DFT results

Q: What does r2SCAN give for PtNi4La2As3 (P-4m2)?
A: The n(La 5d) per atom summed over filled states is 2.3, the occupied La 5d band centre relative to EF is -2.99 eV, the n(La 4f) per atom summed over filled states is 0.2, the occupied La 4f band centre relative to EF is -2.04 eV, the n(Ni 3d) per atom summed over filled states is 8.9 and the occupied Ni 3d band centre relative to EF is -1.83 eV.

Q: What does HSE06 give for N on O's site next to N on O's site in InGaZnO4 (P2/m) (an ordered alloy) (remark: N_O–N_O(+3) may not be converged)?
A: The (3+/2+) thermodynamic transition level above the valence band edge is 1.86 eV and the (3+/2+) thermodynamic transition level below the conduction band edge is 1.12 eV.

Q: What does r2SCAN give for Ru2YGe2 (I4/mmm)?
A: The energy below which phonons contribute half of the electrical resistivity at 77 K is 13 meV.

Q: What does r2SCAN give for Mg7TiH16 (Fm-3m) (remark: metallic, and in good metals electrons carry most of the heat)?
A: The K/G is 1.98, the longitudinal speed of sound is 7.77 km/s, the transverse sound velocity is 4.27 km/s, the mean sound velocity vm is 4.76 km/s, the θD is 693 K and the κL,min is 2.2 W/m-K.

Q: What does r2SCAN give for BaMgSi (Pnma) (at 300 K)?
A: The cubic-to-harmonic force ratio in percent at classical thermal displacements is 18, the 100 × τ_4ph⁻¹/τ_total⁻¹ for heat-carrying modes is 8 and the coherences' conductivity κC as a percentage of total lattice thermal conductivity is 5.

Q: What does PET-OMat-S (machine-learned potential) give for HfKTe2 (R3m)?
A: The GH is 18.11 GPa, the Hill-averaged Young's modulus is 45.89 GPa, the elastic constant C11 is 54.82 GPa, the elastic constant C12 is 17.53 GPa, the elastic constant C13 is 23.31 GPa and the elastic constant C33 is 58.08 GPa.

Task: estimate the PET-MAD-S 1.6 (machine-learned potential) result for FrYSe2 (R-3m).
Answer: frequency of the lowest Γ-point optical mode (negative values denote imaginary frequencies) 37.25 cm⁻¹

Q: What does r²SCAN+rVV10 give for AsTe (P-3m1)?
A: The formation energy from the elements is 0.0 eV atom⁻¹.